Within HSE06 with spin–orbit coupling, AgIn3Sb2Te2 (P-4m2, tetragonal) is found to have a maximum hole effective mass over all directions of 0.43 m0, a hole DOS effective mass of 0.33 m0 and an effective valence band density of states (300 K) of 4.8e+18 cm^-3.
BiGeTe3 (P-31m) was studied in HSE06 with spin–orbit coupling, where its maximum hole effective mass over all directions equals 0.20 m0, its hole DOS effective mass equals 0.11 m0 and its effective valence band density of states (300 K) equals 9.7e+17 cm^-3.
Cu2CdSnTe2Se2 (Fmm2, orthorhombic) was studied in HSE06 with spin–orbit coupling, where its maximum hole effective mass over all directions equals 1.2 m0, its hole DOS effective mass equals 0.36 m0 and its effective valence band density of states (300 K) equals 5.4e+18 cm^-3.